First-principles data

Compound; Space group; Theory; Modulus of rigidity [GPa]; Tensile modulus [GPa]
RbYMnTe3; Cmcm, no. 63; r2SCAN+rVV10; 13; 34